Calculations on K2HgSnO4 [C2] with r2SCAN + SOC yield a hole-band spin splitting of 8 meV and a conduction-band spin splitting of 0.00 meV.
With r2SCAN + SOC, we obtain for SbAs3Se6 [P2_1/m, No. 11] a hole-band spin splitting of 0.00 meV, a VB spin-splitting coefficient α of 0.00 eV Å, a conduction-band spin splitting of 0.00 meV and a k-linear conduction-band spin-splitting coefficient of 0.00 eV Å.
With r2SCAN + SOC, we obtain for scandium tantalate [C2/c, No. 15] a hole-band spin splitting of 0.00 meV, a VB spin-splitting coefficient α of 0.00 eV Å, a conduction-band spin splitting of 0.00 meV and a k-linear conduction-band spin-splitting coefficient of 0.00 eV Å.
With r2SCAN + SOC, we obtain for Al10Ge2O19 [Cmc2_1, No. 36] a hole-band spin splitting of 5 meV and a conduction-band spin splitting of 0.00 meV.
With r2SCAN + SOC, we obtain for C10H18O3 [P-1, No. 2] a hole-band spin splitting of 0.00 meV, a VB spin-splitting coefficient α of 0.00 eV Å, a conduction-band spin splitting of 0.00 meV and a k-linear conduction-band spin-splitting coefficient of 0.00 eV Å.
With r2SCAN + SOC, we obtain for ZrTe3O8 [Ia-3, No. 206] a hole-band spin splitting of 0.00 meV, a VB spin-splitting coefficient α of 0.00 eV Å, a conduction-band spin splitting of 0.00 meV and a k-linear conduction-band spin-splitting coefficient of 0.00 eV Å.
Calculations on VAtO5 [Cc, No. 9] with r2SCAN + SOC yield a hole-band spin splitting of 10 meV, a VB spin-splitting coefficient α of 0.09 eV Å, a conduction-band spin splitting of 16 meV and a k-linear conduction-band spin-splitting coefficient of 0.45 eV Å.
With r2SCAN + SOC, we obtain for YPSe3S [P-1, No. 2] a hole-band spin splitting of 0.00 meV, a VB spin-splitting coefficient α of 0.00 eV Å, a conduction-band spin splitting of 0.00 meV and a k-linear conduction-band spin-splitting coefficient of 0.00 eV Å.
Calculations on Cs3(BF4)F2 [Cmc2_1, No. 36] with r2SCAN + SOC yield a hole-band spin splitting of 2 meV and a conduction-band spin splitting of 0.00 meV.
With r2SCAN + SOC, we obtain for RbKNa2Br4 [P2/m, No. 10] a hole-band spin splitting of 0.00 meV, a VB spin-splitting coefficient α of 0.00 eV Å, a conduction-band spin splitting of 0.00 meV and a k-linear conduction-band spin-splitting coefficient of 0.00 eV Å.
With r2SCAN + SOC, we obtain for InThNS2 [P4/nmm, No. 129] a hole-band spin splitting of 0.00 meV, a VB spin-splitting coefficient α of 0.00 eV Å, a conduction-band spin splitting of 0.00 meV and a k-linear conduction-band spin-splitting coefficient of 0.00 eV Å.
With r2SCAN + SOC, we obtain for La3SnO6 [R-3, No. 148] a hole-band spin splitting of 0.00 meV, a VB spin-splitting coefficient α of 0.00 eV Å, a conduction-band spin splitting of 0.00 meV and a k-linear conduction-band spin-splitting coefficient of 0.00 eV Å.